First-principles data

MgV2O6 (P-31m) / CHGNet 0.3.0 (machine-learned potential) / unit cell volume (9 atoms) 96.50 Å³